DFT results

When V (Im-3m) is measured, a = 3.039 Å (293 K). Within revPBE+D3, V (vanadium) [Im-3m, cubic] is found to have a lattice parameter a of 2.926 Å. Within DFT (PBEsol), a slab model of the (100) surface of Ti6RuFe (thickness ≈ 11 Å, indexed as {110} in the underlying tetragonal cell) is found to have a lattice parameter a of 4.230 Å, a lattice parameter b of 13.33 Å, a mean nearest-neighbour (NN) spacing of 2.559 Å and a thickness t measured between outermost atomic centres of 8.441 Å.